hybrid DFT (HSE06) run on SrCaS₂ [R3̄m], temperature: 300 finished: lattice thermal conductivity along c at 300 K by the Boltzmann equation in HSE06 = 7.06 W/(m K)
hybrid DFT (HSE06) run on Li₄Cu₂NbVS₈ [P4̄m2], temperature: 300 finished: lattice thermal conductivity along c at 300 K by the Boltzmann equation in HSE06 = 7.08 W/(m K)
hybrid DFT (HSE06) run on HfSn₂O₆ [P4₂/mnm], temperature: 300 finished: lattice thermal conductivity along c at 300 K by the Boltzmann equation in HSE06 = 28.56 W/(m K)
hybrid DFT (HSE06) run on BeZn₂GeP₂Se₂ [P4̄m2], temperature: 300 finished: lattice thermal conductivity along c at 300 K by the Boltzmann equation in HSE06 = 19.06 W/(m K)
hybrid DFT (HSE06) run on SrTeO₄ [Pbcn], temperature: 300 finished: lattice thermal conductivity along c at 300 K by the Boltzmann equation in HSE06 = 4.61 W/(m K)
hybrid DFT (HSE06) run on Cu₃PSe₂S₂ [C2], temperature: 300 finished: lattice thermal conductivity along c at 300 K by the Boltzmann equation in HSE06 = 2.27 W/(m K)